formula & symmetry & method & enthalpy of formation [eV atom⁻¹] \\
\hline
Sc$_2$ZrS$_5$ & C2/m & r2SCAN+D3 & -2.0 \\
beta-CsBiS$_2$ & - & r2SCAN+rVV10 & -0.9 \\